- ScNi₂Si₂ [I4/mmm, no. 139], temperature: 300: Boltzmann equation in r²SCAN mean width of the phonons, as a share of their frequency, at 300 K by the Boltzmann equation in r2SCAN 1.17 %, share of the lattice thermal conductivity that is tunnelling between modes at 300 K by the Boltzmann equation in r2SCAN 0.91 %
- Zn3CoS4 [P-43m], temperature: 300: Boltzmann equation in r²SCAN+rVV10 mean width of the phonons, as a share of their frequency, at 300 K by the Boltzmann equation in r2SCAN 1.42 %, share of the lattice thermal conductivity that is tunnelling between modes at 300 K by the Boltzmann equation in r2SCAN 0.72 %
- Na₁₀CaSn₁₂ [I4̄3m, no. 217]: Boltzmann equation in r²SCAN+rVV10 mean width of the phonons, as a share of their frequency, at 300 K by the Boltzmann equation in r2SCAN 5.01 %